At the r2SCAN level, interstitial Cl at the Ge/Si0.25Ge0.75(001) interface (incorporated dose: 1.59x10^14 at/cm2) (remark: another sort of site lies lower; the alloy is an ordered stand-in) shows a relative energy of an interstitial in the bulk of Si0.25Ge0.75 (main interface site as zero) of 0.01 eV, an energy at an interstitial site in the interface with respect to the main interfacial site of 0.00 eV, a total energy with the impurity replacing Ge in the interior of Ge minus that with it at the main interface site of -0.18 eV and an energy of an interstitial in Ge away from the interface, relative to the main interface site of 0.16 eV.